Calculated properties

r²SCAN predicts that Gd1 Rb1 S2 (space group R-3m) has a density of 4.54 g/cm³, an energy above competing phases of -193 meV/atom and a cohesive energy of 4.79 eV/atom.